PBEsol predicts that TaFe2B4 (space group Immm) (remark: other calculations of this phase find no net moment) has a net moment per formula unit of 1.83 μB.

r2SCAN gives monoclinic AgTiNbO$_5$ (silver titanium niobium oxide) (space group No. 14) a net moment per formula unit of 0.00 μB.

PBEsol gives orthorhombic Mn$_2$Al$_2$SiGe (space group No. 74) (remark: another spin order may be lower) a net moment per formula unit of 3.21 μB.

r2SCAN predicts that rhombohedral Ba$_7$Ru$_4$O$_{15}$Br$_2$ (space group No. 166) (remark: the magnetic order is undecided) has a net moment per formula unit of 2.00 μB.